{"compound": "IrNa4O4", "space_group": "C2/m, monoclinic", "method": "MACE-MPA-0 (machine-learned potential)", "conventional cell volume [Å³]": 269.4, "number of atoms in the cell": 18, "volume per atom [Å³]": 14.97}
{"compound": "Ag3Al2In3", "space_group": "P-6m2, hexagonal", "method": "PET-MAD-S 1.6 (machine-learned potential)", "volume of the unit cell (8 atoms) [Å³]": 161.4}